Computed values

rVV10 predicts that ZnCd3O4 (I4mm) has a unit cell volume of 220.1 Å³ and a number of formula units Z of 2.
DFT-r2SCAN predicts that IrFe8 (I4/mmm) (remark: doubtful: it relaxed to a cell whose proportions differ from the given one's by over 8%) has a volume of the unit cell (18 atoms) of 224.2 Å³ and a volume per atom of 12.46 Å³.
DFT-r2SCAN gives Li4Ag4SeS3 (Cm) a volume of the unit cell of 440.2 Å³ and a number of formula units Z of 2.
PET-OMat-S (machine-learned potential) predicts that Al7InP8 (P-3m1) has a unit cell volume of 270.5 Å³, a number of formula units Z of 1 and a volume per atom of 16.91 Å³.